Calculated properties

Compound; Symmetry; Theory; Result
CuSr; P6₃/mmc; rev-vdW-DF2; E_exfol 42.9 meV/Å^2
CaHg3Br8; R-3m; r2SCAN+rVV10; "E_exfol 12.2 meV/Å^2; E_exf 58 meV/atom; ionisation energy of the monolayer 7.37 eV; electron affinity of the monolayer 4.77 eV"